Simulation summary

rev-vdW-DF2 predicts that GeMoCSn [R3m, No. 160] has a cell volume V (hexagonal axes, Z = 3) of 217.1 Å³.

PET-OMat-S (machine-learned potential) predicts that TiAl3-type InPd3 has a cell volume V (Z = 2) of 131.6 Å³.

r²SCAN predicts that TaW [Pm-3m] has a cell volume V (2 atoms) of 33.72 Å³ and a volume per atom of 16.86 Å³.

r²SCAN predicts that GeTiO4 [F-43m, No. 216] has a cell volume V (Z = 4) of 550.7 Å³.

r²SCAN gives Sn2IrMn2Sc3Ge [Pm, No. 6] a cell volume V (Z = 1) of 172.2 Å³ and a volume per atom of 19.14 Å³.

PBEsol predicts that Sn2Fe6Ti3C [P-3m1, No. 164] has a cell volume V (12 atoms) of 146.0 Å³.

PBEsol gives MgPd5 [Cmmm, No. 65] a cell volume V of 176.9 Å³, a number of formula units Z of 2 and a volume per atom of 14.74 Å³.

r2SCAN+rVV10 gives CoRb2Se2 [Ibam, No. 72] a cell volume V of 618.8 Å³, a number of atoms in the cell of 20 and a volume per atom of 30.94 Å³.

LDA predicts that 4H-SnS2 has a cell volume V of 129.2 Å³ and a number of formula units Z of 2.

TM gives V2PbO6 [P-31m, No. 162] a cell volume V (9 atoms) of 114.1 Å³.

r2SCAN+rVV10 predicts that Ba3Na4P4 [Immm, No. 71] has a cell volume V of 565.2 Å³ and a number of formula units Z of 2.

HSE06+D3 gives F [I-43m, No. 217] a cell volume V (16 atoms) of 366.6 Å³.